First-principles data

1. La<sub>2</sub>YCd<sub>3</sub> (P-3m1): r²SCAN unit cell volume (6 atoms) 174.4 Å³
2. La<sub>2</sub>CoAlO<sub>6</sub> (R-3): MACE-MPA-0 (machine-learned potential) volume of the unit cell (hexagonal axes) 348.5 Å³, number of atoms in the cell 30, volume per atom 11.62 Å³
3. Ir5Ge3 (I4/mcm): r²SCAN volume of the conventional unit cell 480.0 Å³, number of atoms in the cell 32
4. Bi4S4BrCl3 (Pm): PET-MAD-S 1.6+D3(BJ) (machine-learned potential) volume of the conventional unit cell 314.5 Å³, number of formula units Z 1, volume per atom 26.21 Å³